[r2SCAN+U] Mg2CoNb2O8 (space group C2/c): percent change of axes for 1 percent of volume (a) = 0.38, percent change of axes for 1 percent of volume (b) = 0.32, percent change of axes for 1 percent of volume (c) = 0.29
[DFT-r2SCAN] PrZnGa (space group P63/mmc): percent change of axes for 1 percent of volume (a) = 0.23, percent change of axes for 1 percent of volume (c) = 0.55
[DFT-r2SCAN] Sr3CaRhO6 (space group R-3c): percent change of axes for 1 percent of volume (a) = 0.37, percent change of axes for 1 percent of volume (c) = 0.27
[DFT-r2SCAN] ZrMoP (space group P-62m): percent change of axes for 1 percent of volume (a) = 0.32, percent change of axes for 1 percent of volume (c) = 0.36
[DFT-r2SCAN] ZrGe2 (zirconium digermanide) (space group Cmcm): percent change of axes for 1 percent of volume (a) = 0.30, percent change of axes for 1 percent of volume (b) = 0.43, percent change of axes for 1 percent of volume (c) = 0.27
[DFT-r2SCAN] LiTa3O8 (space group C2/c): percent change of axes for 1 percent of volume (a) = 0.32, percent change of axes for 1 percent of volume (b) = 0.39, percent change of axes for 1 percent of volume (c) = 0.30
[DFT-r2SCAN] CuNbO3F (space group P-1): percent change of axes for 1 percent of volume (a) = 0.22, percent change of axes for 1 percent of volume (b) = 0.64, percent change of axes for 1 percent of volume (c) = 0.02
[DFT-r2SCAN] boron carbide (B13C2): percent change of axes for 1 percent of volume (a) = 0.31, percent change of axes for 1 percent of volume (c) = 0.39
[DFT-r2SCAN] hexagonal WO3 (space group P6/mmm): percent change of axes for 1 percent of volume (a) = 0.36, percent change of axes for 1 percent of volume (c) = 0.28
[DFT-r2SCAN] Y6BiO12 (space group R-3) (remark: In frozen waves, with the same functional and other k-points, the mode nearest to the one at 115 cm⁻¹ lies at 126, so that frequency is doubtful): percent change of axes for 1 percent of volume (a) = 0.33, percent change of axes for 1 percent of volume (c) = 0.35
[DFT-r2SCAN] ordered Ge0.5Si0.5O2 (space group I-4): percent change of axes for 1 percent of volume (a) = 0.45, percent change of axes for 1 percent of volume (c) = 0.10
[DFT-r2SCAN] orthorhombic-I HfO2 (space group Pbca): percent change of axes for 1 percent of volume (a) = 0.37, percent change of axes for 1 percent of volume (b) = 0.35, percent change of axes for 1 percent of volume (c) = 0.27
[r2SCAN+rVV10] Ge5As2Te8 (space group P-3m1): percent change of axes for 1 percent of volume (a) = 0.22, percent change of axes for 1 percent of volume (c) = 0.56
[DFT-r2SCAN] ZrNi2P2 (space group I4/mmm): percent change of axes for 1 percent of volume (a) = 0.34, percent change of axes for 1 percent of volume (c) = 0.31
[DFT-r2SCAN] Y2Fe2Si2C (space group C2/m): percent change of axes for 1 percent of volume (a) = 0.38, percent change of axes for 1 percent of volume (b) = 0.25, percent change of axes for 1 percent of volume (c) = 0.36
[DFT-r2SCAN] A-type gadolinium sesquioxide: percent change of axes for 1 percent of volume (a) = 0.21, percent change of axes for 1 percent of volume (c) = 0.57
[r2SCAN+U] K-jarosite (KFe3(SO4)2(OH)6): percent change of axes for 1 percent of volume (a) = 0.18, percent change of axes for 1 percent of volume (c) = 0.64
[DFT-r2SCAN] hcp cobalt metal (space group P63/mmc): percent change of axes for 1 percent of volume (a) = 0.31, percent change of axes for 1 percent of volume (c) = 0.38
[r2SCAN+rVV10] chalcopyrite cadmium tin diarsenide (space group I-42d): percent change of axes for 1 percent of volume (a) = 0.33, percent change of axes for 1 percent of volume (c) = 0.34
[DFT-r2SCAN] monoclinic nickel diphosphide: percent change of axes for 1 percent of volume (a) = 0.64, percent change of axes for 1 percent of volume (b) = 0.12, percent change of axes for 1 percent of volume (c) = 0.16
[DFT-r2SCAN] Y5Ge2O12 (space group C2/m) (remark: In frozen waves, with the same functional and other k-points, the mode nearest to the one at 95 cm⁻¹ lies at 113, so that frequency is doubtful): percent change of axes for 1 percent of volume (a) = 0.26, percent change of axes for 1 percent of volume (b) = 0.32, percent change of axes for 1 percent of volume (c) = 0.43
[DFT-r2SCAN] γ-Nb4N3 (space group I4/mmm): percent change of axes for 1 percent of volume (a) = 0.34, percent change of axes for 1 percent of volume (c) = 0.33
[DFT-r2SCAN] PrRh2Ge2 (space group I4/mmm): percent change of axes for 1 percent of volume (a) = 0.28, percent change of axes for 1 percent of volume (c) = 0.44
[DFT-r2SCAN] CdBeO2 (space group I-42d): percent change of axes for 1 percent of volume (a) = 0.10, percent change of axes for 1 percent of volume (c) = 0.80
[DFT-r2SCAN] tetragonal Nb5Ge3: percent change of axes for 1 percent of volume (a) = 0.30, percent change of axes for 1 percent of volume (c) = 0.40
[DFT-r2SCAN] MoO3 (molybdic anhydride) (space group P6/mmm): percent change of axes for 1 percent of volume (a) = 0.36, percent change of axes for 1 percent of volume (c) = 0.28
[DFT-r2SCAN] Pr2Ti2O5S2 (space group I4/mmm): percent change of axes for 1 percent of volume (a) = 0.23, percent change of axes for 1 percent of volume (c) = 0.54
[DFT-r2SCAN] HoAl3C3 (space group P63/mmc) (remark: In frozen waves, with the same functional and other k-points, the mode nearest to the one at 13i cm⁻¹ lies at 5, so that frequency is doubtful): percent change of axes for 1 percent of volume (a) = 0.32, percent change of axes for 1 percent of volume (c) = 0.37
[r2SCAN+rVV10] Ga2Te5 (digallium pentatelluride) (space group I4/m): percent change of axes for 1 percent of volume (a) = 0.40, percent change of axes for 1 percent of volume (c) = 0.20